With DFT-r2SCAN, we obtain for Ba3Pb2PaO9 (space group P-3m1) an absorption cross section per particle volume (C_abs/V) for a small sphere immersed in water, 400 to 700 nm of 6.1 μm²/μm³ and an absorption cross section per particle volume (C_abs/V) for a small sphere immersed in water, 700 to 1350 nm of 2.8 μm²/μm³.

With DFT-r2SCAN, we obtain for ordered Mg0.5Cd0.5 (space group Pmma, No. 51) an absorption cross section per particle volume (C_abs/V) for a small sphere immersed in water, 400 to 700 nm of 5.9 μm²/μm³ and an absorption cross section per particle volume (C_abs/V) for a small sphere immersed in water, 700 to 1350 nm of 1.5 μm²/μm³.

With r2SCAN+rVV10, we obtain for IrAsTe4 (space group P2/m, No. 10) an absorption cross section per particle volume (C_abs/V) for a small sphere immersed in water, 400 to 700 nm of 10 μm²/μm³ and an absorption cross section per particle volume (C_abs/V) for a small sphere immersed in water, 700 to 1350 nm of 5.0 μm²/μm³.

Calculations on Fe2NiPd (space group I4/mmm, No. 139) with DFT-r2SCAN yield an absorption cross section per particle volume (C_abs/V) for a small sphere immersed in water, 400 to 700 nm of 14 μm²/μm³ and an absorption cross section per particle volume (C_abs/V) for a small sphere immersed in water, 700 to 1350 nm of 5.4 μm²/μm³.

With DFT-r2SCAN, we obtain for NbFeNiRh (space group Pmmm, No. 47) an absorption cross section per particle volume (C_abs/V) for a small sphere immersed in water, 400 to 700 nm of 7.2 μm²/μm³ and an absorption cross section per particle volume (C_abs/V) for a small sphere immersed in water, 700 to 1350 nm of 2.4 μm²/μm³.

With DFT-r2SCAN, we obtain for BaCu2Sn (space group P63/mmc, No. 194) an absorption cross section per particle volume (C_abs/V) for a small sphere immersed in water, 400 to 700 nm of 24 μm²/μm³ and an absorption cross section per particle volume (C_abs/V) for a small sphere immersed in water, 700 to 1350 nm of 5.5 μm²/μm³.

Calculations on La3Zn4Ge4 (space group C2/m, No. 12) with DFT-r2SCAN yield an absorption cross section per particle volume (C_abs/V) for a small sphere immersed in water, 400 to 700 nm of 12 μm²/μm³ and an absorption cross section per particle volume (C_abs/V) for a small sphere immersed in water, 700 to 1350 nm of 4.7 μm²/μm³.

Calculations on Ag5Au6Bi (space group Immm, No. 71) with DFT-r2SCAN yield an absorption cross section per particle volume (C_abs/V) for a small sphere immersed in water, 400 to 700 nm of 22 μm²/μm³ and an absorption cross section per particle volume (C_abs/V) for a small sphere immersed in water, 700 to 1350 nm of 2.5 μm²/μm³.

Calculations on Sc3TiAl4 (space group P4/mmm, No. 123) with DFT-r2SCAN yield an absorption cross section per particle volume (C_abs/V) for a small sphere immersed in water, 400 to 700 nm of 14 μm²/μm³ and an absorption cross section per particle volume (C_abs/V) for a small sphere immersed in water, 700 to 1350 nm of 3.5 μm²/μm³.

With DFT-r2SCAN, we obtain for Zr3PtS (space group Cmcm, No. 63) an absorption cross section per particle volume (C_abs/V) for a small sphere immersed in water, 400 to 700 nm of 18 μm²/μm³ and an absorption cross section per particle volume (C_abs/V) for a small sphere immersed in water, 700 to 1350 nm of 4.4 μm²/μm³.

With DFT-r2SCAN, we obtain for Nb6Mo5Ru (space group Immm, No. 71) an absorption cross section per particle volume (C_abs/V) for a small sphere immersed in water, 400 to 700 nm of 11 μm²/μm³ and an absorption cross section per particle volume (C_abs/V) for a small sphere immersed in water, 700 to 1350 nm of 3.9 μm²/μm³.

Calculations on HfTiMoRh (space group P4mm, No. 99) with DFT-r2SCAN yield an absorption cross section per particle volume (C_abs/V) for a small sphere immersed in water, 400 to 700 nm of 13 μm²/μm³ and an absorption cross section per particle volume (C_abs/V) for a small sphere immersed in water, 700 to 1350 nm of 4.2 μm²/μm³.

With DFT-r2SCAN, we obtain for Ni2SiP (space group Pmmn, No. 59) an absorption cross section per particle volume (C_abs/V) for a small sphere immersed in water, 400 to 700 nm of 20 μm²/μm³ and an absorption cross section per particle volume (C_abs/V) for a small sphere immersed in water, 700 to 1350 nm of 7.1 μm²/μm³.

Calculations on Mg5Au6Ge (space group Cmmm, No. 65) with DFT-r2SCAN yield an absorption cross section per particle volume (C_abs/V) for a small sphere immersed in water, 400 to 700 nm of 10 μm²/μm³ and an absorption cross section per particle volume (C_abs/V) for a small sphere immersed in water, 700 to 1350 nm of 2.1 μm²/μm³.

Calculations on Pd6Au2Bi (space group C2/m, No. 12) with DFT-r2SCAN yield an absorption cross section per particle volume (C_abs/V) for a small sphere immersed in water, 400 to 700 nm of 17 μm²/μm³ and an absorption cross section per particle volume (C_abs/V) for a small sphere immersed in water, 700 to 1350 nm of 3.5 μm²/μm³.

With DFT-r2SCAN, we obtain for Hf4PdN2 (space group Cmcm, No. 63) an absorption cross section per particle volume (C_abs/V) for a small sphere immersed in water, 400 to 700 nm of 18 μm²/μm³ and an absorption cross section per particle volume (C_abs/V) for a small sphere immersed in water, 700 to 1350 nm of 5.6 μm²/μm³.

Calculations on ScZr2Al (space group P4/mmm, No. 123) with DFT-r2SCAN yield an absorption cross section per particle volume (C_abs/V) for a small sphere immersed in water, 400 to 700 nm of 17 μm²/μm³ and an absorption cross section per particle volume (C_abs/V) for a small sphere immersed in water, 700 to 1350 nm of 4.1 μm²/μm³.

With DFT-r2SCAN, we obtain for Pd6BiSb (space group P4/mmm, No. 123) an absorption cross section per particle volume (C_abs/V) for a small sphere immersed in water, 400 to 700 nm of 14 μm²/μm³ and an absorption cross section per particle volume (C_abs/V) for a small sphere immersed in water, 700 to 1350 nm of 4.4 μm²/μm³.

With DFT-r2SCAN, we obtain for IrZn2 (space group P4/mmm, No. 123) an absorption cross section per particle volume (C_abs/V) for a small sphere immersed in water, 400 to 700 nm of 39 μm²/μm³ and an absorption cross section per particle volume (C_abs/V) for a small sphere immersed in water, 700 to 1350 nm of 5.2 μm²/μm³.

Calculations on RhSn3 (space group Cmce) with DFT-r2SCAN yield an absorption cross section per particle volume (C_abs/V) for a small sphere immersed in water, 400 to 700 nm of 11 μm²/μm³ and an absorption cross section per particle volume (C_abs/V) for a small sphere immersed in water, 700 to 1350 nm of 3.6 μm²/μm³.

Calculations on ScRhCuAl (space group F-43m) with DFT-r2SCAN yield an absorption cross section per particle volume (C_abs/V) for a small sphere immersed in water, 400 to 700 nm of 20 μm²/μm³ and an absorption cross section per particle volume (C_abs/V) for a small sphere immersed in water, 700 to 1350 nm of 6.8 μm²/μm³.

With r2SCAN+rVV10, we obtain for C8H4Cl2S8 (space group C2/m, No. 12) an absorption cross section per particle volume (C_abs/V) for a small sphere immersed in water, 400 to 700 nm of 2.6 μm²/μm³ and an absorption cross section per particle volume (C_abs/V) for a small sphere immersed in water, 700 to 1350 nm of 9.2 μm²/μm³.

Calculations on Ti2Co2CuAl5 (space group P4/mbm) with DFT-r2SCAN yield an absorption cross section per particle volume (C_abs/V) for a small sphere immersed in water, 400 to 700 nm of 13 μm²/μm³ and an absorption cross section per particle volume (C_abs/V) for a small sphere immersed in water, 700 to 1350 nm of 3.4 μm²/μm³.

With r2SCAN+rVV10, we obtain for NiVTe (space group P-3m1, No. 164) an absorption cross section per particle volume (C_abs/V) for a small sphere immersed in water, 400 to 700 nm of 13 μm²/μm³ and an absorption cross section per particle volume (C_abs/V) for a small sphere immersed in water, 700 to 1350 nm of 4.7 μm²/μm³.

Calculations on Y3Pt4Ga7 (space group C2/m, No. 12) with DFT-r2SCAN yield an absorption cross section per particle volume (C_abs/V) for a small sphere immersed in water, 400 to 700 nm of 18 μm²/μm³ and an absorption cross section per particle volume (C_abs/V) for a small sphere immersed in water, 700 to 1350 nm of 4.2 μm²/μm³.

With DFT-r2SCAN, we obtain for YScIr4 (space group F-43m, No. 216) an absorption cross section per particle volume (C_abs/V) for a small sphere immersed in water, 400 to 700 nm of 8.6 μm²/μm³ and an absorption cross section per particle volume (C_abs/V) for a small sphere immersed in water, 700 to 1350 nm of 3.1 μm²/μm³.

Calculations on ZrAg2Au (space group I-4m2) with DFT-r2SCAN yield an absorption cross section per particle volume (C_abs/V) for a small sphere immersed in water, 400 to 700 nm of 21 μm²/μm³ and an absorption cross section per particle volume (C_abs/V) for a small sphere immersed in water, 700 to 1350 nm of 6.6 μm²/μm³.

Calculations on Sc3Ni2Sn4 (space group C2/m) with DFT-r2SCAN yield an absorption cross section per particle volume (C_abs/V) for a small sphere immersed in water, 400 to 700 nm of 12 μm²/μm³ and an absorption cross section per particle volume (C_abs/V) for a small sphere immersed in water, 700 to 1350 nm of 5.7 μm²/μm³.

With DFT-r2SCAN, we obtain for Ca3IrN3 (space group P63/m, No. 176) an absorption cross section per particle volume (C_abs/V) for a small sphere immersed in water, 400 to 700 nm of 7.5 μm²/μm³ and an absorption cross section per particle volume (C_abs/V) for a small sphere immersed in water, 700 to 1350 nm of 7.6 μm²/μm³.

Calculations on Ca3Pt2Zn2P4 (space group P-3m1, No. 164) with DFT-r2SCAN yield an absorption cross section per particle volume (C_abs/V) for a small sphere immersed in water, 400 to 700 nm of 15 μm²/μm³ and an absorption cross section per particle volume (C_abs/V) for a small sphere immersed in water, 700 to 1350 nm of 7.0 μm²/μm³.

Calculations on Zr3IrAl3 (space group Cmcm, No. 63) with DFT-r2SCAN yield an absorption cross section per particle volume (C_abs/V) for a small sphere immersed in water, 400 to 700 nm of 16 μm²/μm³ and an absorption cross section per particle volume (C_abs/V) for a small sphere immersed in water, 700 to 1350 nm of 5.4 μm²/μm³.

Calculations on δ-Ni2Al3 (space group P-3m1) with DFT-r2SCAN yield an absorption cross section per particle volume (C_abs/V) for a small sphere immersed in water, 400 to 700 nm of 16 μm²/μm³ and an absorption cross section per particle volume (C_abs/V) for a small sphere immersed in water, 700 to 1350 nm of 8.3 μm²/μm³.